Formula & Space group & Functional & Harmonic heat capacity C_V at 298 K (r2SCAN) [J/(mol K)] \\
\hline
Ta3Ru2 & R-3m & r2SCAN, harmonic, at constant volume & 119.5 \\
Zn2CoMn9N12 & Fmmm & r2SCAN, harmonic, at constant volume & 482 \\
RuIn2 & Fddd & r2SCAN, harmonic, at constant volume & 72.0 \\
Tl2MnSnTe4 & I-42m & r2SCAN+rVV10, harmonic, at constant volume & 195.2 \\
SrCa2Mg & P4mm & r2SCAN, harmonic, at constant volume & 97.2 \\
Sr3Nb2O7 & P42/mnm & r2SCAN, harmonic, at constant volume & 246 \\
K2AsH & Cmcm & r2SCAN, harmonic, at constant volume & 86.0 \\
MgBe2Se3 & Cmc21 & r2SCAN, harmonic, at constant volume & 126.6 \\
Ag2HgGeTeS3 & Cm & r2SCAN+rVV10, harmonic, at constant volume & 186.4 \\
L21 Co2FeAl & - & r2SCAN, harmonic, at constant volume & 87.2 \\
HgBeS2 & I-42d & r2SCAN+rVV10, harmonic, at constant volume & 84.0 \\
Y3GaO6 & Cmc21 & r2SCAN, harmonic, at constant volume & 196 \\
ZnBe3Te4 & P3m1 & r2SCAN+rVV10, harmonic, at constant volume & 172.8 \\
Hf5CuSn3 & P63/mcm & r2SCAN, harmonic, at constant volume & 216.9 \\
La2MnSb4 & P-4m2 & r2SCAN, harmonic, at constant volume & 170.1 \\
Ba2CaBi2 & Pnma & r2SCAN+rVV10, harmonic, at constant volume & 122.5 \\
Cd2Zn & Fm-3m & r2SCAN, harmonic, at constant volume & 73.2 \\
YRu2Si2 & I4/mmm & r2SCAN, harmonic, at constant volume & 109.5 \\
ZnSnSbAs & Cc & r2SCAN+rVV10, harmonic, at constant volume & 95.2 \\
Ti2VC3 & P-3m1 & r2SCAN, harmonic, at constant volume & 102.0 \\
AgInGa2As2S2 & Pmc21 & r2SCAN, harmonic, at constant volume & 184.8 \\
Ti3CN2 & Immm & r2SCAN, harmonic, at constant volume & 106.8 \\
SrYCuS3 & Pnma & r2SCAN, harmonic, at constant volume & 139.2 \\
Hf3CdC2 & P63/mmc & r2SCAN, harmonic, at constant volume & 123.0 \\